DFT results

Al4 Ge1 O8 (space group #14) was studied in HSE06, where its unit cell volume (Z = 4) equals 447.7 Å³.

Ga2 O3 (space group #12) was studied in PBEsol, where its cell volume equals 331.3 Å³ and its number of formula units Z equals 6.

Ge1 Pt1 Zr1 (space group #216) was studied in r²SCAN, where its unit cell volume equals 234.7 Å³, its number of formula units Z equals 4 and its volume per atom equals 19.56 Å³.

Within rev-vdW-DF2, Mo2 S1 Te3 (space group #6) is found to have a cell volume of 143.2 Å³ and a number of formula units Z of 1.